First-principles data

We ran HISS+SOC on Ga<sub>4</sub>S<sub>4</sub>TeSe (space group Imm2, No. 44) (remark: doubtful: it includes the strain energy of another functional's geometry) and found that its mixing enthalpy with respect to I41md Ga<sub>2</sub>S<sub>2</sub>Te and I41md Ga<sub>2</sub>S<sub>2</sub>Se is 1.682 meV atom⁻¹.